{"formula": "orthorhombic KBaWN3", "sg": "Cmce, No. 64", "xc": "HSE", "volume of the conventional unit cell [Å³]": 965.3, "number of atoms in the cell": 48}
{"formula": "tetragonal CsAuH2", "sg": "I4/mcm, No. 140", "xc": "r2SCAN+rVV10", "volume of the conventional unit cell (16 atoms) [Å³]": 342.6}
{"formula": "tetragonal Co3GaAl2", "sg": "P4/mmm, No. 123", "xc": "rSCAN", "volume of the conventional unit cell (Z = 1) [Å³]": 67.73}
{"formula": "rhombohedral Mn2ScO4F", "sg": "R-3m, No. 166", "xc": "r2SCAN+U", "volume of the conventional unit cell (hexagonal axes) [Å³]": 278.2, "number of formula units Z": 3, "volume per atom [Å³]": 11.59}
{"formula": "Ta3TiCN3", "sg": "P4mm", "xc": "PET-OMAD-S (machine-learned potential)", "volume of the conventional unit cell [Å³]": 82.79, "number of atoms in the cell": 8}
{"formula": "tetragonal LuAg4", "sg": "I4/m, No. 87", "xc": "GGA-PBEsol", "volume of the conventional unit cell (Z = 2) [Å³]": 180.4}
{"formula": "SrGa4S7", "sg": "C2/c", "xc": "GGA-PBEsol", "volume of the conventional unit cell (48 atoms) [Å³]": 1154}
{"formula": "monoclinic NaRe2ON3", "sg": "Pm, No. 6", "xc": "r²SCAN", "volume of the conventional unit cell (7 atoms) [Å³]": 84.21, "volume per atom [Å³]": 12.03}
{"formula": "orthorhombic Sn3HfO8", "sg": "Cmmm, No. 65", "xc": "r2SCAN+D3(BJ)", "volume of the conventional unit cell [Å³]": 291.6, "number of atoms in the cell": 24}
{"formula": "orthorhombic Ga4NAs3", "sg": "Pmm2, No. 25", "xc": "BEEF-vdW", "volume of the conventional unit cell (8 atoms) [Å³]": 164.8}
{"formula": "tetragonal TaPd6Al", "sg": "P4/mmm, No. 123", "xc": "EAM (force field)", "volume of the conventional unit cell [Å³]": 123.6, "number of atoms in the cell": 8}
{"formula": "monoclinic Tl2GeS3", "sg": "C2/m, No. 12", "xc": "r2SCAN+rVV10", "volume of the conventional unit cell (Z = 4) [Å³]": 604.8}
{"formula": "orthorhombic UFeGa", "sg": "Amm2, No. 38", "xc": "r²SCAN", "volume of the conventional unit cell [Å³]": 310.7, "number of atoms in the cell": 18}
{"formula": "monoclinic CsKAs2O6", "sg": "C2, No. 5", "xc": "r²SCAN", "volume of the conventional unit cell [Å³]": 395.0, "number of formula units Z": 2}
{"formula": "monoclinic Y2Ni2Ga3", "sg": "C2/m, No. 12", "xc": "r²SCAN", "volume of the conventional unit cell [Å³]": 244.6, "number of formula units Z": 2, "volume per atom [Å³]": 17.47}
{"formula": "tetragonal Ca6CdMnO8", "sg": "P4/mmm, No. 123", "xc": "r2SCAN+U", "volume of the conventional unit cell [Å³]": 213.0, "number of formula units Z": 1, "volume per atom [Å³]": 13.31}
{"formula": "orthorhombic Pb2SSe", "sg": "Amm2, No. 38", "xc": "DFT-LDA", "volume of the conventional unit cell [Å³]": 202.4, "number of formula units Z": 2}
{"formula": "hexagonal CsScTe2", "sg": "P6_3/mmc, No. 194", "xc": "r2SCAN+rVV10", "volume of the conventional unit cell (Z = 2) [Å³]": 282.8}
{"formula": "orthorhombic Sc3Se", "sg": "Cmcm, No. 63", "xc": "r²SCAN", "volume of the conventional unit cell [Å³]": 340.8, "number of atoms in the cell": 16, "volume per atom [Å³]": 21.30}
{"formula": "monoclinic In2Ga3AlP4Sb2", "sg": "Cm, No. 8", "xc": "r²SCAN", "volume of the conventional unit cell [Å³]": 595.5, "number of formula units Z": 2}
{"formula": "Au2PbGa2", "sg": "P63/mmc", "xc": "vdW-DF3-opt1", "volume of the conventional unit cell (10 atoms) [Å³]": 215.7}
{"formula": "monoclinic GaZr3Sn3NbTe4", "sg": "C2, No. 5", "xc": "r²SCAN", "volume of the conventional unit cell [Å³]": 1118, "number of formula units Z": 4}
{"formula": "monoclinic CaMg5ZnCu", "sg": "C2/c, No. 15", "xc": "GGA-PBEsol", "volume of the conventional unit cell (Z = 4) [Å³]": 695.6, "volume per atom [Å³]": 21.74}
{"formula": "orthorhombic CoSbO4", "sg": "Cmm2, No. 35", "xc": "r2SCAN+U", "volume of the conventional unit cell [Å³]": 389.9, "number of formula units Z": 6}